CsRbHfF6 [P-31c] was studied in r2SCAN, where its electric field gradient Vzz at Cs equals 6.37 ×10²¹ V/m², its asymmetry parameter of the electric field gradient at Cs equals 0.00, its absolute value of the nuclear quadrupole coupling constant of cesium equals 0.528 MHz, its highest Cs NQR frequency equals 0.113 MHz, its electric field gradient Vzz at Rb equals 4.23 ×10²¹ V/m² and its asymmetry parameter of the electric field gradient at Rb equals 0.00.
MgZrO₃ (magnesium zirconate) [R3̄c] was studied in HSE06+BSE, where its index of refraction n at a wavelength of 589 nm accounting for electron-hole attraction equals 2.138.